DFT results

At the DFT (r2SCAN) level, Sc4CsB4O2N in R3m, rhombohedral shows a mean atomic volume of 12.2 Å3/atom.
At the r2SCAN+SOC level, free carriers (electrons) in CuSbF6 in Fm-3m, cubic (remark: The undoped crystal's own electrons and holes change the coefficient by 10 μV/K or more up to 10²⁰ per cm³ at 300 K, up to 10²⁰ at 600 K and up to 10²⁰ at 900 K, and the second set's often at heavier doping and lower temperature too. Those values hang on the overlap, and on giving electrons and holes the same relaxation time. r2SCAN can close a real gap. HSE06 gives these bands a gap of 0.42 eV) shows a Seebeck coefficient α for a doping density of 1e+18/cm³ at 600 K of -30 uV/K, a Seebeck coefficient α for a doping density of 1e+19/cm³ at 600 K of -30 uV/K, a Seebeck coefficient α for a doping density of 1e+20/cm³ at 600 K of -34 uV/K and a Seebeck coefficient α for a doping density of 1e+21/cm³ at 600 K of -34 uV/K.
According to DFT (r2SCAN), alpha-MgSO4 (absolute temperature 600 K) has an a-axis κ_ph within one 100 nm crystallite of 5.3 W m⁻¹ K⁻¹, a lattice contribution to the thermal conductivity along b within one grain of size 100 nm of 3.2 W m⁻¹ K⁻¹ and a single-grain lattice thermal conductivity κ_l (c axis, 100 nm grain) of 3.2 W m⁻¹ K⁻¹.
According to DFT (r2SCAN), BeAgSrF5 in Cmcm, orthorhombic has an average atomic basin volume of silver from Bader analysis of 23.1 Å³, an average atomic basin volume of strontium from Bader analysis of 17.2 Å³, an average atomic basin volume of beryllium from Bader analysis of 1.3 Å³ and an average atomic basin volume of fluorine from Bader analysis of 16.3 Å³.
According to r2SCAN+rVV10, a film of F-43m GaSb(110) on P4mm PbTiO3(100) has a work of separation of 0.532 J/m2, a d_min (film–substrate) of 1.97 Å and an interface dipole potential step ΔV of 0.466 eV.
At the r2SCAN+rVV10 level, Rb2K2OI2 in I4/mmm shows a magnetic moment of 0.00 Bohr magnetons per atom.
According to hybrid DFT (HSE06), Fe2Li3HP4O14 in P-1, triclinic has a calculated minimum vertical gap between the valence and conduction bands of 4.38 eV.
At the r2SCAN+rVV10 level, Sn3In2F8 in C2/c, monoclinic shows an average QTAIM charge of In of 0.91 e, an average QTAIM charge of Sn of 1.54 e and an average QTAIM charge of F of -0.80 e.
According to r2SCAN+SOC, C5H6Br2S5 in P-1, triclinic has a r2SCAN band gap with spin-orbit coupling of 1.63 eV.
According to r2SCAN+rVV10 with HSE06 band edges, a V_Bi center in Bi2Ba3Se6 in C2/m, monoclinic (4i Wyckoff site with reduced coordinates (0.37, 0, 0.45)) (remark: further charges may be stable) has a (-/+) defect level above the top of the valence band of 0.61 eV, a (-/+) defect level below the bottom of the conduction band of 0.62 eV, a (3-/-) defect level above the top of the valence band of 0.96 eV and a (3-/-) defect level below the bottom of the conduction band of 0.28 eV.
According to DFT (r2SCAN), natisite-type TiLi2SiO5 has a compression modulus of 114 GPa.
According to DFT (r2SCAN), NpEuO4 in R-3m, rhombohedral has a magnetisation μ_0M of 1.19 T and a spin polarization P at the Fermi energy of 100 %.